First-principles data

* Co2 P4 Zr9 (space group P4/mbm): r²SCAN mean Bader charge (Zr) 1.06 e, mean Bader charge (Co) -1.08 e, mean Bader charge (P) -1.86 e
* dimolybdenum pentoxide (Mo2O5) (space group Cccm): r²SCAN+U largest atomic moment 1.51 μB, magnetisation 0.00 T, lead of parallel spins over the best other order -1 meV per magnetic atom
* C1 Hf4 N3 (space group P4/mmm): GGA-PBEsol energy of formation -1.7 eV/atom
* Cs3 F7 Ni1 (space group P4/mbm): r²SCAN (remark: The zero-point shift is larger than 1.5 eV, far beyond any that we have tested, so it's doubtful; By 300 K the gap moves by over half of itself, which is too much for a theory of second order) Frohlich mass (hole) 5.4 m_e
* Y6RuSe5 (space group C2/m): r²SCAN net moment 0.0 μB/atom
* rock-salt tin monotelluride (110) surface, outermost layer SnTe, subsurface SnTe: r²SCAN+rVV10 work function 4.3 eV; vs lab value: SnTe (Fm-3m): work function = 5.1 eV (8e+20 carriers per cm³, p-type, from Al-Al2O3-SnTe junction, tunnelling)
* calcium aluminum silicon nitride (CaAlSiN3) (space group Cc): RPBE energy of formation -1.1 eV/atom
* LaUPt2 (space group Pmmn): r²SCAN energy of formation -1.1 eV/atom
* Ge2 Rh5 Si1 (space group Pbam): r²SCAN permittivity at 633 nm (ε1) 0.56, permittivity at 633 nm (ε2) 27
* RaTl2Po2 (space group R-3m): r²SCAN+rVV10 electron mass (in the ab plane) 0.26 m_e, electron mass (along c) 0.71 m_e
* Ce1 Cu2 Lu1 O2 S2 (space group P4mm): r²SCAN energy of formation -2.2 eV/atom
* Ag5 Zr1 (space group Cmmm): GGA-PBEsol energy of formation 0.0 eV/atom
* zinc selenate (ZnSeO4) (space group I41/a), with the lattice vectors of ZnMoO4: HSE06 theoretical smallest direct gap 3.641 eV
* LuNiO3 (space group P21/c): r²SCAN+U and PBEsol+U highest polar longitudinal frequency 620 cm-1
* Cu3 Te4 (space group C2/m): r²SCAN+rVV10 bulk modulus 30 GPa
* C11H13ON4Cl (space group P1): HSE06 theoretical band gap 4.1 eV